Calculated properties

ZrAg₂CsCl₈ in P1̄ by r²SCAN+rVV10 → ΔHf -1.5 eV per atom
PtZn₂O₄ in P4₃22 by r²SCAN → ΔHf -1.2 eV per atom
Pr₂Si in Pnma by r²SCAN → ΔHf -0.6 eV per atom
MoZn₂O₅ in C2 by r²SCAN → ΔHf -1.8 eV per atom